Simulation summary

- chalcopyrite LiInTe2: r2SCAN+rVV10 unit-cell volume 522.6 Å³, number of atoms in the cell 16, volume per atom 32.66 Å³
- rhombohedral Na2Cd4S5 (space group R3m, No. 160): r2SCANh unit cell volume (hexagonal axes) 788.0 Å³, number of atoms in the cell 33, volume per atom 23.88 Å³
- TiMoSi (space group P-62m): PET-OMat-S (machine-learned potential) volume of the conventional unit cell (Z = 3) 136.5 Å³
- tetragonal Li2SrGeTe4 (space group I-42m, No. 121): HSE06+D3 cell volume 450.7 Å³, number of atoms in the cell 16
- Cu2HgSiSe2Te2 (space group Fmm2): r2SCAN cell volume (Z = 4) 809.6 Å³
- monoclinic CaAgF5 (space group P21/c, No. 14): r2SCAN cell volume V (Z = 4) 383.6 Å³
- tetragonal CaCrO2 (space group P4/mmm, No. 123): LDA (remark: not the ground state; doubtful) volume of the unit cell 43.56 Å³, number of atoms in the cell 4
- ZnCdOS (space group Cc): PBEsol conventional cell volume 275.8 Å³, number of formula units Z 4
- La2InTe (space group Cmcm): PET-OMAD-S (machine-learned potential) cell volume V (Z = 4) 517.9 Å³, volume per atom 32.37 Å³
- Sc2O3 (space group R-3c): HSE06 unit cell volume (hexagonal axes) 348.9 Å³, number of atoms in the cell 30
- triclinic SrPb2(PF6)F5 (space group P1, No. 1): LDA cell volume 208.9 Å³, number of formula units Z 1
- Co(H2SeO3)2Cl2·2H2O (space group P21/c): r2SCAN+U+rVV10 cell volume 463.7 Å³, number of atoms in the cell 42, volume per atom 11.04 Å³
- tetragonal SiGeC2 (space group P-4m2, No. 115): r2SCAN unit cell volume 44.40 Å³, number of formula units Z 1, volume per atom 11.10 Å³
- orthorhombic SrLaAgTe3 (space group Pnma, No. 62): r2SCAN+rVV10 conventional cell volume 785.8 Å³, number of atoms in the cell 24
- monoclinic Pb2TeSe6 (space group C2/m, No. 12): PBEsol unit cell volume (18 atoms) 483.8 Å³
- face-centered cubic Mo: r2SCAN unit-cell volume 63.63 Å³, number of atoms in the cell 4, volume per atom 15.91 Å³
- ScGa2AlO6 (space group R3): PBE unit-cell volume (hexagonal axes, 30 atoms) 305.1 Å³
- monoclinic BaBiO3 (space group C2/m): HISS conventional cell volume 323.2 Å³, number of formula units Z 4, volume per atom 16.16 Å³
- orthorhombic InS (space group Pbca, No. 61): r2SCAN+rVV10 unit cell volume 385.8 Å³, number of atoms in the cell 16, volume per atom 24.11 Å³
- Cu3Au-type Ni3Pt: PET-OMat-S (machine-learned potential) cell volume 48.44 Å³, number of atoms in the cell 4
- hexagonal Zr3Ni2CuAl3 (space group P-62m, No. 189): r2SCAN unit-cell volume (9 atoms) 144.7 Å³
- tetragonal MgCdSe2 (space group P-4m2, No. 115): PBEsol cell volume V 108.2 Å³, number of atoms in the cell 4, volume per atom 27.04 Å³
- tetragonal Ti4TaC4 (space group I4/m, No. 87): GFN1-xTB (tight binding) cell volume (18 atoms) 183.4 Å³
- YAgAl (space group P-62m): r2SCAN conventional cell volume 191.2 Å³, number of formula units Z 3, volume per atom 21.25 Å³